First-principles data

Formula & Space group & Theory & Phonon energy at which the cumulative resistivity at 77 K reaches 50% of its total [meV] \\
\hline
hexagonal Hf$_{6}$GaBi$_{2}$ & No. 189 & DFT (r2SCAN) & 12 \\
cubic Li$_{2}$PtIn & No. 216 & DFT (r2SCAN) & 6.2 \\
hexagonal WRu$_{3}$ & No. 194 & PBEsol + spin-orbit coupling & 17 \\
tetragonal YAu$_{2}$ & No. 139 & PBEsol + spin-orbit coupling & 8.4 \\
orthorhombic HfZr$_{2}$N & No. 36 & PBEsol + spin-orbit coupling & 16 \\
Nd4MgIr & F-43m & DFT (r2SCAN) & 7.4 \\
YAuSn & P63mc & PBEsol + spin-orbit coupling & 8.4 \\
orthorhombic Sc$_{2}$RhCuGa$_{4}$ & No. 38 & DFT (r2SCAN) & 13 \\
orthorhombic Ba$_{3}$GaAlGe$_{2}$ & No. 44 & DFT (r2SCAN) & 11 \\
SrNiSn3 & I4mm & DFT (r2SCAN) & 10 \\
YSc4Pd5 & P4/mmm & DFT (r2SCAN) & 8.9 \\
tetragonal Sc$_{4}$TiN$_{5}$ & No. 139 & DFT (r2SCAN) & 18 \\